First-principles data

Q: What does Boltzmann equation in PET-OMat, on a structure that the potential relaxed and DFT didn't give for V<sub>2</sub>TiO<sub>4</sub> (Fd-3m, no. 227) (temperature: 300) (remark: without scattering by spins)?
A: The bb component of the lattice thermal conductivity tensor at 300 K (BTE with MLIP force constants) is 26.57 W/mK and the κ<sub>L</sub> along c at 300 K (MLIP-BTE) is 26.57 W/mK.